{"compound": "Mn5V3Hf4", "space_group": "Amm2", "method": "DFT (r2SCAN)", "remark": "metallic, and in good metals electrons carry most of the heat", "Pugh's ratio B/G": 1.59, "P-wave velocity VP [km s⁻¹]": 4.49, "transverse elastic wave velocity vt [km s⁻¹]": 2.63, "average speed of sound [km s⁻¹]": 2.92, "ΘD [K]": 347, "κ_min [W/m·K]": 0.86}